DFT results

According to r2SCAN meta-GGA, CaMgNi<sub>3</sub>B (space group No. 191) has a Ca-3d N(E<sub>F</sub>) per eV per Ca atom of 0.28, a Ni-3d N(E<sub>F</sub>) per eV per Ni atom of 0.37 and a B-2p N(E<sub>F</sub>) per eV per B atom of 0.38.

According to r2SCAN meta-GGA, Rb<sub>3</sub>(B<sub>12</sub>H<sub>12</sub>)Br (space group No. 166) has a bulk elastic modulus of 17 GPa.

According to r2SCAN meta-GGA, TiTa<sub>2</sub>S<sub>4</sub> (space group No. 12) has a volume scaling exponent of the magnetic moment of 1.36 and an incompressibility K of 109 GPa.

According to r2SCAN meta-GGA, Mg<sub>2</sub>Ti<sub>3</sub> (space group No. 139) has a V/N of 19.1 Å^3/atom.

According to r2SCAN+rVV10, F-43m GaSb(110) on F-43m CdSe(110), fit 2 (remark: this method missed its lab check) has a ΔE<sub>v</sub> (GaSb relative to CdSe) of 1.39 eV and a ΔE<sub>c</sub> (GaSb relative to CdSe) of 0.76 eV.

At the r2SCAN meta-GGA level, Ba<sub>5</sub>PtN (space group No. 15) shows an electric field gradient V<sub>zz</sub> at N of 0.65 ×10²¹ V/m², an EFG asymmetry parameter η at the N site of 0.56, an unsigned quadrupole coupling constant (QCC) of N of 0.323 MHz and a highest zero-field quadrupole resonance frequency of the N nuclei of 0.288 MHz.

According to r2SCAN meta-GGA, Cr<sub>2</sub>Rh<sub>3</sub> (space group No. 139) has a volume scaling exponent of the magnetic moment of 1.54 and an incompressibility K of 200 GPa.

According to r2SCAN meta-GGA, Ba2Ag2SeSF2 (space group P4mm) has a c<sub>V</sub>(298 K) of 0.298 J/(g K).

According to r2SCAN+rVV10+SOC, MgTlBiCl<sub>6</sub> (space group No. 149) (ε<sub>biax</sub> = +2.4% in the (11-20) plane) has a computed E<sub>g</sub> of 2.81 eV.

At the r2SCAN+rVV10 level, Br<sub>Te</sub> (site 2 of 7) in HfPd<sub>3</sub>Te<sub>7</sub>Se (space group No. 156) (1 of 21 replaced) shows an electronic DOS in a window of about ±0.4 eV centered on the Fermi energy of 0.394 states/eV per atom.

At the spin-polarised G₀W₀@HSE06 level, Zn3MnS4 (space group P3m1) (start: HSE06) shows an onset of empty d states above E<sub>C</sub> in HSE06-based G0W0 of 0.59 eV.

At the r2SCAN meta-GGA level, Ti<sub>4</sub>Co<sub>3</sub>Cu (space group No. 47) shows a reflectance (λ = 450 nm) of 52 %, a reflectance (λ = 550 nm) of 46 %, a reflectance (λ = 633 nm) of 45 % and a reflectance (λ = 650 nm) of 45 %.

According to r2SCAN+rVV10, HgCdS<sub>2</sub> (space group No. 33) has a hull distance of 25 meV per atom, an atomization energy per atom of 2.54 eV/atom, a density ρ of 6.18 g cm⁻³ and a heat of formation with spin-orbit effects included of -0.493 eV/atom.

At the r2SCAN meta-GGA level, Ca<sub>3</sub>RhBi<sub>3</sub> (space group No. 11) shows a density ρ of 6.77 g cm⁻³, a formation energy with respect to competing phases of 64 meV per atom, an atomization energy per atom of 3.42 eV/atom and a total density of states (TDOS) at E<sub>F</sub> of 0.44 per eV per atom.

At the r2SCAN+rVV10 level, AuNbS<sub>3</sub> (space group No. 11) shows a computed E<sub>g</sub> of 0.16 eV.

According to r2SCAN meta-GGA, Ta<sub>2</sub>Ru<sub>5</sub>Co (space group No. 123) has a V/N of 14.1 Å^3/atom.

At the r2SCAN meta-GGA level, Zr5B3 (space group P-3m1) shows a magnetic moment of 0.00 μ_B/atom.

According to a dielectric-dependent hybrid + SOC, BaSnO<sub>3</sub>/Y<sub>0.5</sub>Bi<sub>0.5</sub>Al<sub>0.25</sub>Lu<sub>0.75</sub>O<sub>3</sub>, strained to Y<sub>0.5</sub>Bi<sub>0.5</sub>Al<sub>0.25</sub>Lu<sub>0.75</sub>O<sub>3</sub> (001) (remark: this method failed a lab check: barrier for electrons) has a ΔE<sub>c</sub> (Y<sub>0.5</sub>Bi<sub>0.5</sub>Al<sub>0.25</sub>Lu<sub>0.75</sub>O<sub>3</sub> relative to BaSnO<sub>3</sub>) of 2.178 eV.

According to r2SCAN meta-GGA, Sr<sub>2</sub>MgNi<sub>16</sub> (space group No. 160) has a V/N of 13.1 Å^3/atom.

According to r2SCAN+D3(BJ)-ATM, Sc<sub>2</sub>AsTe (space group No. 194) (ε<sub>biax</sub> = -1% in the (0001) plane) has a V/N of 22.2 Å^3/atom.

According to r2SCAN+rVV10 shifted to the HSE06 gap, Zn3AsBr3 (space group Pm, no. 6) has a computed absorption onset relative to the band gap of 0.64 eV, a photon energy at which the direct absorption coefficient reaches 10 μm⁻¹ of 3.78 eV, an absorption coefficient at 589 nm from direct transitions of 0.00 per μm and a photovoltaic efficiency limit of a 0.5 μm film from direct optical transitions of 11.6 %.

According to HSE06 hybrid DFT, Zn7Ni8CrO16 (space group C2/m) has a V/N of 9.5 Å^3/atom.

At the r2SCAN meta-GGA level, Cu<sub>2</sub>ZnSiSe<sub>2</sub>S<sub>2</sub> (space group No. 42) shows an electron–LO-phonon coupling constant α<sub>e</sub> of 0.294, an E<sub>b</sub> (electron polaron) of 10 meV, an effective mass of the electron polaron of 0.20 mₑ, a Fröhlich coupling constant α for holes of 0.566 and a polaronic binding energy of a hole of 19 meV.

At the r2SCAN meta-GGA level, Cu14Sc14O37 (space group P1) shows a magnetic moment of 0.00 μ_B/atom.

According to r2SCAN+U, CuNi<sub>2</sub>(PO<sub>4</sub>)<sub>2</sub> (space group No. 14) (calculated at 600 K) has a κ<sub>ph</sub> ∥ a of 4.5 W/m·K, a b-direction phonon thermal conductivity k<sub>ph</sub> of 4.5 W/m·K and a lattice thermal conductivity along the c axis of 4.5 W/m·K.

According to BEEF-vdW, Cd<sub>2</sub>Zn<sub>3</sub>O<sub>5</sub> (space group No. 8) has a heat of formation of -1.30 eV/atom.

According to r2SCAN meta-GGA, elpasolite Rb<sub>2</sub>NaAlF<sub>6</sub> has a heat of formation of -3.46 eV/atom.

At the HSE06 + SOC level, Li<sub>2</sub>MgPb (space group No. 225) shows a thermoelectric power of the undoped crystal at room temperature with density-of-states scattering of 0 μV K⁻¹, a thermoelectric power of the undoped crystal at 600 K with density-of-states scattering of -2 μV K⁻¹ and a thermoelectric power of the undoped crystal at 900 K with density-of-states scattering of -5 μV K⁻¹.

According to r2SCAN meta-GGA, Mg<sub>2</sub>Ag<sub>2</sub>Au<sub>5</sub> (space group No. 2) has an interband ε<sub>2</sub> at 3 eV of 6.1 and an interband ε<sub>2</sub> at 5 eV of 4.1.

According to r2SCAN meta-GGA, the (001) surface of DyCuSb2 (space group P4/nmm) (ending in 2 Sb over Dy) has an electron work function of 5.10 eV.

At the r2SCAN+rVV10 with HSE06 band edges level, SnSe (100) [Pnma]/In<sub>4</sub>Te<sub>3</sub> (010) [Pnnm] shows a ΔE<sub>v</sub> (SnSe relative to In<sub>4</sub>Te<sub>3</sub>) of -0.480 eV and a ΔE<sub>c</sub> (SnSe relative to In<sub>4</sub>Te<sub>3</sub>) of 0.0358 eV.

At the r2SCAN+rVV10 level, C<sub>44</sub>H<sub>26</sub> (space group No. 2) shows an elastic constant C<sub>45</sub> of -1.2 GPa, an elastic constant C<sub>46</sub> of 2.2 GPa and an elastic constant C<sub>56</sub> of -0.7 GPa.